Simulation summary

Compound  Space group  Case  Theory  Remark  Result
rhombohedral TlLi2SbBr6  R-3  -  r²SCAN+rVV10  -  mean Bader charge (Li) 0.91 e; mean Bader charge (Tl) 0.73 e; mean Bader charge (Sb) 1.44 e; mean Bader charge (Br) -0.66 e
monoclinic Ni5O8  C2/m  -  r²SCAN+U  without scattering by spins  lattice thermal conductivity along a at 300 K by the Boltzmann equation in r2SCAN+U 21.41 W/(m K); lattice thermal conductivity along b at 300 K by the Boltzmann equation in r2SCAN+U 46.10 W/(m K); lattice thermal conductivity along c at 300 K by the Boltzmann equation in r2SCAN+U 44.59 W/(m K); lattice thermal conductivity in its best direction at 300 K by the Boltzmann equation in r2SCAN+U 46.10 W/(m K); mean lattice thermal conductivity with one isotope of each element at 300 K by the Boltzmann equation in r2SCAN+U 39.03 W/(m K)
tetragonal NiTi  I4/mmm  -  r2SCAN  -  largest atomic moment 0.96 μB; magnetisation 0.00 T; size of the spin polarisation at Fermi level 0.00 %; lead of parallel spins over the best other order -17 meV per magnetic atom
Cd5Se4S  P3m1  -  r²SCAN+rVV10  -  energy above hull 5 meV/atom; cohesive energy 2.79 eV/atom; density 5.45 g/cm³
Zr3Au2Al  Fd-3m  -  r2SCAN  -  plasma frequency 1.84 eV; rms Fermi velocity 1.96 ×10⁵ m/s; resistivity times mean free path 30.5 ×10⁻¹⁶ Ω m²
monoclinic WCa3O6  P21/c  -  r²SCAN+rVV10  -  cohesive energy 6.32 eV per atom
orthorhombic SrB4S7  Pmn21  -  r2SCAN  -  rms displacement at 298 K (S, a) 0.075 Å; rms displacement at 298 K (S, b) 0.079 Å; rms displacement at 298 K (S, c) 0.076 Å
orthorhombic ZnRh3Y3  Cmcm  -  r2SCAN  -  width of hyperbolic range 0.00 eV; mean interband ε2 from 800 to 2500 nm 33
Ba2ZnAs2  P21/c  -  r²SCAN+rVV10  -  mean Bader basin volume (Ba) 29.1 Å³; mean Bader basin volume (Zn) 22.7 Å³; mean Bader basin volume (As) 39.3 Å³
tetragonal W4TiSi3  I4/mcm  (110) slab  r2SCAN  -  surface energy 2.36 J/m²
Tl2Te3  C2/c  holes  HSE06 with spin–orbit coupling  -  highest power factor over relaxation time (with a coefficient of at least 100 microvolt per K, 300 K) 16 ×10¹⁰ W/(m K² s)
monoclinic LiPoO2Br  P21/m  -  r2SCAN  -  mean Bader charge (Li) 0.91 e; mean Bader charge (Po) 2.29 e; mean Bader charge (O) -1.26 e; mean Bader charge (Br) -0.68 e
tetragonal ordered Ta0.2Nb0.8  I4/m  (121) slab, top layer TaNb4, then TaNb4  r2SCAN  -  surface energy 2.29 J/m²
orthorhombic PtBa2O3  Immm  -  r²SCAN with spin–orbit coupling  The undoped crystal's own electrons and holes change the coefficient by 10 μV/K or more up to 10¹⁸ per cm³ at 300 K, up to 10²⁰ at 600 K and up to 10²⁰ at 900 K, and the second set's often at heavier doping and lower temperature too. Those values, of which some even have their sign reversed, hang on the gap, and on giving electrons and holes the same relaxation time. r2SCAN usually makes a gap too narrow. HSE06 gives these bands a gap of 1.71 eV  undoped Seebeck coefficient (a, 300 K) 479 μV/K; undoped Seebeck coefficient (a, 600 K) 203 μV/K; undoped Seebeck coefficient (a, 900 K) 115 μV/K; undoped Seebeck coefficient (b, 300 K) -510 μV/K; undoped Seebeck coefficient (b, 600 K) -314 μV/K; undoped Seebeck coefficient (b, 900 K) -240 μV/K
orthorhombic Ir2Rh3Y2B4  Fmmm  -  r2SCAN  -  shear modulus 104 GPa; Young's modulus 269 GPa; Poisson ratio 0.29; density 10.1 g/cm³; hydrostatic bulk modulus 208 GPa; universal anisotropy index 0.29
tetragonal GaTi4Si7  I-4m2  -  r2SCAN  -  resistivity times mean free path along worst axis 57.6 ×10⁻¹⁶ Ω m²